r2SCAN run on Hf-Mn-Cu compound Hf2MnCu [P4/mmm, No. 123] finished: Curie temperature = 1230 K, molecular-field ordering temperature = 1660 K, Θ_CW = 1660 K, magnon bandwidth W = 680 meV
r²SCAN+U run on magnesium manganese scandium oxide MgMnSc2O6 [R-3, No. 148] finished: Curie temperature = 8.2 K, molecular-field ordering temperature = 12 K, Θ_CW = 12 K, magnon bandwidth W = 4.3 meV, spin wave stiffness D = 6.8 meV Å², exchange stiffness parameter = 0.08 pJ/m
r2SCAN run on Ti3Te2Se2 [C2/m, No. 12] finished: Curie temperature = 277 K, molecular-field ordering temperature = 376 K, Θ_CW = -190 K, magnon bandwidth W = 338 meV
r2SCAN run on ZrAuAl [Pnma] finished: Curie temperature = 138 K, molecular-field ordering temperature = 188 K, Θ_CW = 188 K, magnon bandwidth W = 286 meV
r2SCAN run on francium chromium iodide Fr2CrI4 [I4/mmm, No. 139] finished: Curie temperature = 320 K, molecular-field ordering temperature = 671 K, Θ_CW = 671 K, magnon bandwidth W = 169 meV
r²SCAN+U run on titanium(III) metaphosphate [Cc, No. 9] finished: Curie temperature = 1.4 K, molecular-field ordering temperature = 2.7 K, Θ_CW = 2.4 K, magnon bandwidth W = 3.1 meV, spin wave stiffness D = 3.7 meV Å², exchange stiffness parameter = 0.01 pJ/m
r2SCAN run on V-Co-Ni compound VCoNi2 [P4/mmm, No. 123] finished: Curie temperature = 402 K, molecular-field ordering temperature = 552 K, Θ_CW = -900 K, magnon bandwidth W = 620 meV
r²SCAN+U run on V2MnTeO7 [P-1, No. 2] finished: Curie temperature = 49 K, molecular-field ordering temperature = 191 K, Θ_CW = 111 K, magnon bandwidth W = 117 meV, spin wave stiffness D = 13 meV Å², exchange stiffness parameter = 0.25 pJ/m
r²SCAN+U+rVV10 run on rubidium zinc manganese chloride RbZn2MnCl8 [P-1, No. 2] finished: Curie temperature = 4.6 K, molecular-field ordering temperature = 7.6 K, Θ_CW = 7.6 K, magnon bandwidth W = 2.2 meV, spin wave stiffness D = 4.9 meV Å², exchange stiffness parameter = 0.03 pJ/m
r2SCAN run on calcium lanthanum ruthenium oxide CaLa2RuO6 [P21/c, No. 14] finished: Curie temperature = 30 K, molecular-field ordering temperature = 40 K, Θ_CW = 40 K, magnon bandwidth W = 15 meV, spin wave stiffness D = 51 meV Å², exchange stiffness parameter = 0.30 pJ/m
r2SCAN run on potassium silver ruthenium oxide KAgRu2O8 [C2/m, No. 12] finished: Curie temperature = 120 K, molecular-field ordering temperature = 225 K, Θ_CW = 225 K, magnon bandwidth W = 200 meV
r2SCAN run on nickel manganese iridium oxide Ni2MnIrO8 [Cmmm, No. 65] finished: Curie temperature = 305 K, molecular-field ordering temperature = 476 K, Θ_CW = -80 K, magnon bandwidth W = 240 meV
r2SCAN run on Na3SrB2O6 [P-3m1, No. 164] finished: Curie temperature = 44 K
r2SCAN run on RuAg3O3F3 [R3, No. 146] finished: Curie temperature = 106 K, molecular-field ordering temperature = 134 K, Θ_CW = 134 K, magnon bandwidth W = 47 meV
r2SCAN run on potassium lithium platinum oxide KLi6PtO6 [R-3m, No. 166] finished: Curie temperature = 125 K, molecular-field ordering temperature = 179 K, Θ_CW = 179 K, magnon bandwidth W = 197 meV
r2SCAN run on copper manganese fluoride CuMn2F9 [C2/m, No. 12] finished: Curie temperature = 250 K
r2SCAN run on FeTiRuO6 [P-31c] finished: Curie temperature = 550 K, molecular-field ordering temperature = 755 K, Θ_CW = -665 K, spin wave stiffness D = 874 meV Å², exchange stiffness parameter = 7.5 pJ/m
r2SCAN run on niobium cobalt germanide Nb2Co3Ge [P63/mmc, No. 194] finished: Curie temperature = 1050 K, molecular-field ordering temperature = 1650 K, Θ_CW = 1650 K, magnon bandwidth W = 616 meV
r²SCAN+U run on magnesium manganese vanadium oxide MgMnV4O12 [C2, No. 5] finished: Curie temperature = 6.8 K, molecular-field ordering temperature = 12 K, Θ_CW = 12 K, magnon bandwidth W = 2.6 meV, spin wave stiffness D = 4.1 meV Å², exchange stiffness parameter = 0.03 pJ/m
r2SCAN run on Sc6RuPd [I4/mmm] finished: Curie temperature = 280 K, magnon bandwidth W = 558 meV
r2SCAN run on Y-Ni-Pd compound YNi4Pd [F-43m, No. 216] finished: Curie temperature = 277 K, molecular-field ordering temperature = 377 K, Θ_CW = 377 K, magnon bandwidth W = 603 meV
r²SCAN+U run on francium sodium nickel fluoride Fr2NaNiF6 [I4/mmm, No. 139] finished: Curie temperature = 1.7 K, molecular-field ordering temperature = 2.2 K, Θ_CW = 2.2 K, magnon bandwidth W = 2.4 meV, spin wave stiffness D = 6.9 meV Å², exchange stiffness parameter = 0.02 pJ/m
r2SCAN run on copper nickel sulfide CuNi5S8 [F-43m, No. 216] finished: Curie temperature = 249 K, molecular-field ordering temperature = 310 K, magnon bandwidth W = 386 meV
r2SCAN run on Ti-V-Cr-Mn compound TiVCrMn [P4mm, No. 99] finished: Curie temperature = 1720 K, molecular-field ordering temperature = 2620 K, Θ_CW = -3180 K, magnon bandwidth W = 951 meV
r2SCAN run on Zr2MnPd [P4/mmm] finished: Curie temperature = 1110 K, molecular-field ordering temperature = 1550 K, Θ_CW = 1550 K
r²SCAN+U+rVV10 run on CuC2O4·3H2O [Pcca, No. 54] finished: Curie temperature = 0.52 K, molecular-field ordering temperature = 3.9 K, Θ_CW = 3.9 K, magnon bandwidth W = 4.0 meV
r2SCAN run on lithium silver palladium fluoride LiAgPd2F6 [R3, No. 146] finished: Curie temperature = 379 K, molecular-field ordering temperature = 599 K, Θ_CW = -632 K, magnon bandwidth W = 155 meV
r2SCAN run on yttrium bismuth iron oxide YBiFe2O6 [R3, No. 146] finished: Curie temperature = 662 K, molecular-field ordering temperature = 906 K, Θ_CW = -856 K, magnon bandwidth W = 103 meV
r²SCAN+U+rVV10 run on iron rhenium bromide FeReBr7 [Pc, No. 7] finished: Curie temperature = 80 K, molecular-field ordering temperature = 182 K, Θ_CW = -237 K, magnon bandwidth W = 33 meV, spin wave stiffness D = 191 meV Å², exchange stiffness parameter = 0.57 pJ/m
r²SCAN+U run on lanthanum nickel oxide LaNi2O4 [C2/c, No. 15] finished: Curie temperature = 24 K, molecular-field ordering temperature = 53 K, Θ_CW = 48 K, magnon bandwidth W = 39 meV, spin wave stiffness D = 16 meV Å², exchange stiffness parameter = 0.23 pJ/m
r2SCAN run on La-Ni-Ag compound LaNi4Ag [F-43m, No. 216] finished: Curie temperature = 227 K, molecular-field ordering temperature = 284 K, Θ_CW = 284 K, magnon bandwidth W = 547 meV
r2SCAN run on strontium nickel iron oxide Sr2NiFeO6 [Fm-3m, No. 225] finished: Curie temperature = 643 K, molecular-field ordering temperature = 745 K, Θ_CW = 745 K, magnon bandwidth W = 120 meV